First-principles data

r²SCANh run on rhombohedral Sn2Co3S2 (#166) finished: unit cell volume (hexagonal axes, 21 atoms) = 339.1 Å³
r²SCAN+U run on orthorhombic Mn2PbCaO6 (#26) finished: unit cell volume (Z = 2) = 220.8 Å³
LAK run on tetragonal LuTaO4 (lutetium tantalate) (#115) finished: unit cell volume (Z = 1) = 68.62 Å³
PBE+D3(BJ) run on hexagonal InTe (indium monotelluride) (#194) finished: unit cell volume = 280.0 Å³, number of formula units Z = 4
r²SCAN+rVV10 run on orthorhombic SnPtSr (#62) finished: unit cell volume = 288.1 Å³, number of formula units Z = 4
r²SCAN+rVV10 run on tetragonal Ca2KCs2Br7 (#139) finished: unit cell volume = 910.6 Å³, number of formula units Z = 2, volume per atom = 37.94 Å³
GGA-PBEsol run on tetragonal Hg8Ge (#139) finished: unit cell volume (18 atoms) = 410.5 Å³, volume per atom = 22.81 Å³
GGA-PBE run on ScMnCo (Amm2) (remark: doubtful) finished: unit cell volume = 332.3 Å³, number of atoms in the cell = 24
r²SCAN run on orthorhombic PtY4Se3 (#65) finished: unit cell volume = 391.4 Å³, number of formula units Z = 2
HISS run on hexagonal GaAlFe6Si4 (#191) (remark: doubtful) finished: unit cell volume = 169.1 Å³, number of atoms in the cell = 12
DFT-LDA run on AgCuS (Cmcm) (remark: doubtful: it relaxed to a cell whose proportions differ from the given one's by over 8%) finished: unit cell volume = 195.0 Å³, number of formula units Z = 4, volume per atom = 16.25 Å³
r²SCAN+rVV10 run on orthorhombic MnV2Hf (#71) finished: unit cell volume = 114.8 Å³, number of formula units Z = 2